{"formula": "Ba6Ag5Au", "sg": "Cmmm", "xc": "r²SCAN", "average net Bader charge per Ba atom [e]": 1.15, "average net Bader charge per Ag atom [e]": -1.10, "average net Bader charge per Au atom [e]": -1.39}
{"formula": "LaCr2Si2", "sg": "I4/mmm", "case": "double counting: fixed, bands: r2scan, kelvin: 600", "xc": "r2SCAN+DMFT at 600 K with a fixed double counting", "magnetic-ion PDOS normalized to the total DOS at the poorer DMFT gap edge (0 when the gap is absent or determined by a wide band) [%]": 0.00}
{"formula": "layered perovskite La2Ti2O7", "sg": "P2_1, monoclinic", "case": "zinc in an interstitial position", "xc": "r2SCAN, against HSE06's band edges", "depth of the defect's deepest level from the nearer band edge [eV]": 0.38}
{"formula": "Pca21 ZrO2(110) on Pm-3m LaAlO3(110)", "xc": "r2SCAN+rVV10", "work of separation per unit area [J/m2]": 2.27, "shortest nearest-neighbour distance across the interface [angstrom]": 2.03, "dipole-induced potential shift at the interface [eV]": -0.56}